r²SCAN run on NiRuRhPt (I-4m2) finished: Ni-site Vzz = -2.64 ×10²¹ V/m², (Vxx − Vyy)/Vzz at the Ni site = 0.02, magnitude of the Ni quadrupole coupling constant = 10.4 MHz, highest ν_NQR(Ni) = 5.18 MHz, (Vxx − Vyy)/Vzz at the Ru site = 0.04
r²SCAN run on Sc2CrInC (P4/mmm) finished: C-site Vzz = -0.27 ×10²¹ V/m², (Vxx − Vyy)/Vzz at the C site = 0.00
r2SCAN+rVV10 run on RaInP (Pnma) finished: Ra-site Vzz = 13.1 ×10²¹ V/m², (Vxx − Vyy)/Vzz at the Ra site = 0.84, In-site Vzz = 10.1 ×10²¹ V/m², (Vxx − Vyy)/Vzz at the In site = 0.04, magnitude of the In quadrupole coupling constant = 188 MHz, highest ν_NQR(In) = 31.3 MHz
r²SCAN run on MoFe3Pt12 (P4/mmm) finished: Mo-site Vzz = -1.47 ×10²¹ V/m², magnitude of the Mo quadrupole coupling constant = 0.784 MHz, highest ν_NQR(Mo) = 0.232 MHz
r2SCAN+rVV10 run on Ba2RhCu (P63/mmc) finished: Cu-site Vzz = 5.65 ×10²¹ V/m², (Vxx − Vyy)/Vzz at the Cu site = 0.00, magnitude of the Cu quadrupole coupling constant = 30.0 MHz, highest ν_NQR(Cu) = 15.0 MHz
r2SCAN+rVV10 run on MgHg2Cd2Se5 (I-4m2) finished: Mg-site Vzz = 0.42 ×10²¹ V/m², (Vxx − Vyy)/Vzz at the Mg site = 0.00, magnitude of the Mg quadrupole coupling constant = 2.03 MHz, highest ν_NQR(Mg) = 0.609 MHz, Cd-site Vzz = -0.131 ×10²¹ V/m²
r²SCAN run on NaGaNb(PO4)3 (R3c) finished: Na-site Vzz = -0.95 ×10²¹ V/m², (Vxx − Vyy)/Vzz at the Na site = 0.00, magnitude of the Na quadrupole coupling constant = 2.38 MHz, highest ν_NQR(Na) = 1.19 MHz, Ga-site Vzz = 0.189 ×10²¹ V/m², (Vxx − Vyy)/Vzz at the Ga site = 0.00
r2SCAN+rVV10 run on Rb4CaCl6 (R-3c) finished: Ca-site Vzz = -0.038 ×10²¹ V/m², (Vxx − Vyy)/Vzz at the Ca site = 0.00, magnitude of the Ca quadrupole coupling constant = 0.038 MHz, highest ν_NQR(Ca) = 0.008 MHz, Cl-site Vzz = 1.71 ×10²¹ V/m², (Vxx − Vyy)/Vzz at the Cl site = 0.69